First-principles data

At the r²SCAN+rVV10 level, R-3m PdCoO2(01-12) on P63/mmc Cd(10-10) shows a work of separation of 1.42 J/m², a shortest distance across of 2.32 Å and a contact potential of 1.19 eV.

According to r²SCAN+rVV10, Sn (100) on a Ti-terminated orthorhombic perovskite-structured CaTiO3 (010) substrate (remark: this method failed a lab check: a work of adhesion's change between two substrates) has a work of separation of 0.60 J/m², a work of adhesion (at most twice the metal's surface energy) of 0.60 J/m² and a contact angle of 90 degrees.

At the r²SCAN+rVV10 level, CuPd (110) on a calcium hexaboride-structured LaB6 (111) substrate shows a work of separation of 2.51 J/m², a work of adhesion (at most twice the metal's surface energy) of 2.51 J/m², a contact angle of 73 degrees and a spacing of 1.68 Å.

At the r²SCAN+rVV10 level, R-3 MgPdF6(11-20) on P42/mnm GeO2(100) shows a work of separation of 0.62 J/m², a shortest distance across of 2.00 Å and an interface dipole of -0.26 eV.

At the r²SCAN+rVV10 level, Rh (001) on a δ-MoN-structured MoN (0001) substrate shows a work of separation of 3.94 J/m², a work of adhesion (at most twice the metal's surface energy) of 3.94 J/m², a contact angle of 73.8 degrees and a spacing of 1.30 Å.

At the r²SCAN+rVV10 level, P212121 As2O5(100) on Fd-3m Si(100) shows a work of separation of 3.36 J/m², a shortest distance across of 1.56 Å and an interface dipole of 1.31 eV.

According to r²SCAN+rVV10, BaZrN2 (001) on top of Ca3SnO (100) has a work of separation of 1.11 J/m², a shortest distance across of 2.31 Å and an interface dipole of -1.14 eV.

At the r²SCAN+rVV10 level, Rb2PtS2 (001) on top of Ba4Sb2O (001) shows a work of separation of 0.53 J/m², a shortest distance across of 3.21 Å and an interface dipole of -2.57 eV.

According to r²SCAN+rVV10, R-3m Y2C(0001) on P63/mmc Re(0001) has a work of separation of 3.35 J/m², a shortest distance across of 2.95 Å and a contact potential of -1.13 eV.

At the r²SCAN+rVV10 level, Ta (110) on a CuAl2-structured Ta2Si (112) substrate shows a work of separation of 4.45 J/m², a work of adhesion (at most twice the metal's surface energy) of 4.45 J/m², a contact angle of 56 degrees and a spacing of 2.05 Å.

At the r²SCAN+rVV10 level, SrTiO3 (110) on top of InGaO3 (11-20) shows a work of separation of 1.55 J/m², a shortest distance across of 1.91 Å and an interface dipole of 0.50 eV.

At the r²SCAN+rVV10 level, VTc (110) on top of InP (110) (remark: this method failed a lab check: work of separation) shows a work of separation of 2.81 J/m².